r²SCAN gives Ga4HgP4Se in R3m, No. 160 a formation energy from the elements of -0.45 eV per atom.
r2SCAN+U gives NpHgO4 in Cmmm, No. 65 a formation energy from the elements of -2.07 eV per atom.
MACE-MPA-0 (machine-learned potential) gives CuAgRuTa in Pmmm, No. 47 a formation energy from the elements of 0.12 eV per atom.
r²SCAN predicts that MgCu2GeSe4 in I-42m, No. 121 has a formation energy from the elements of -0.58 eV per atom.
r²SCAN predicts that W6NbTa in Cmmm, No. 65 has a formation energy from the elements of -0.07 eV per atom.
SevenNet-l3i5 (machine-learned potential) gives NbTl2IO6 in R3m, No. 160 a formation energy from the elements of -1.23 eV per atom.
SevenNet-0 (machine-learned potential) gives Ni2Co3V in C2/m, No. 12 (remark: doubtful: it relaxed to a cell whose proportions differ from the given one's by over 8%) a formation energy from the elements of -0.12 eV per atom.
GGA-PBEsol gives Li4SrAs2 in R-3m a formation energy from the elements of -0.87 eV per atom.
r2SCAN+rVV10 predicts that In2TeO5 in P-1, No. 2 has a formation energy from the elements of -1.51 eV per atom.
SCAN gives Mo4GaS8 in F-43m, No. 216 a formation energy from the elements of -0.90 eV per atom.
r2SCAN+rVV10 gives Ba5P8 in C2/m, No. 12 a formation energy from the elements of -1.02 eV per atom.
r2SCAN+rVV10 predicts that ScCuRbSe3 in P2_1/m, No. 11 has a formation energy from the elements of -1.30 eV per atom.
r²SCAN gives GaSc3O4 in P2_1/c, No. 14 a formation energy from the elements of -3.21 eV per atom.
LDA gives Cd3SnSe4 in I4/mmm, No. 139 (remark: doubtful: it includes the strain energy of another functional's geometry) a formation energy from the elements of -0.50 eV per atom.
r2SCAN+rVV10 gives C15H12FN3O in P2_1, No. 4 a formation energy from the elements of -0.09 eV per atom.
PET-OMAD-S (machine-learned potential) predicts that SnAg3NaSe4 in P-43m, No. 215 has a formation energy from the elements of -0.19 eV per atom.
GGA-PBEsol predicts that Zr2PdPtCu2In2 in P-4m2 (1 + 1 superlattice) has a formation energy from the elements of -0.54 eV per atom.
r2SCAN+rVV10 predicts that PuEr3Rb3S8 in R-3m, No. 166 has a formation energy from the elements of -2.10 eV per atom.
r2SCAN+D3(BJ) gives Nb4TeS7 in P3m1, No. 156 a formation energy from the elements of -1.15 eV per atom.
r2SCAN+U gives CoSb2O6 (cobalt(II) antimonate) in P321, No. 150 a formation energy from the elements of -1.56 eV per atom.
PET-OMat-S (machine-learned potential) predicts that ScInN2 in C2/m has a formation energy from the elements of -0.81 eV per atom.
r2SCAN+rVV10 gives SnCu4Te4 in R3m, No. 160 a formation energy from the elements of -0.08 eV per atom.
r2SCAN+U gives FeTa2O6 (ferrous tantalate) in P2, No. 3 a formation energy from the elements of -2.86 eV per atom.
HSE gives TiCuLiO3 in R3c, No. 161 a formation energy from the elements of -2.06 eV per atom.
r²SCAN predicts that Co3ZnN in Pm-3m has a formation energy from the elements of -0.05 eV per atom.
GGA-PBEsol gives CsRbPdH4 in Pmmm a formation energy from the elements of -0.29 eV per atom.
r²SCAN predicts that Na3LiRuO5 in P-1 has a formation energy from the elements of -1.59 eV per atom.
B3LYP gives ThCr2Si2-type Pd2LaAs2 a formation energy from the elements of -0.96 eV per atom.
r²SCAN predicts that Mg3Pd7Si4 in C2/m has a formation energy from the elements of -0.62 eV per atom.
BLYP gives Si4GeSn3 in R3, No. 146 (remark: doubtful: it includes the strain energy of another functional's geometry) a formation energy from the elements of 0.40 eV per atom.
SCAN predicts that Ge6SiO8 in F-43m, No. 216 (remark: doubtful: it includes the strain energy of another functional's geometry) has a formation energy from the elements of -1.58 eV per atom.
r²SCAN gives Tl3CeF7 in Cm a formation energy from the elements of -2.88 eV per atom.